{"compound": "ZnBeO2", "space_group": "I-42d", "method": "a fit to the RPA's screening (on r2SCAN's bands)", "inverse range of the dielectric screening [Å⁻¹]": 1.49}
{"compound": "LiBeBO3", "space_group": "P-1", "method": "a fit to the RPA's screening (on r2SCAN's bands)", "inverse range of the dielectric screening [Å⁻¹]": 1.47}
{"compound": "chalcopyrite As2BeSi", "method": "a fit to the RPA's screening (on r2SCAN's bands)", "inverse range of the dielectric screening [Å⁻¹]": 1.24}